Simulation summary

- trigonal silver aluminum diselenide(11-20) (P3m1, #156), 7.4 Å thick: DFT (r2SCAN) E_vac − E_CBM 3.5 eV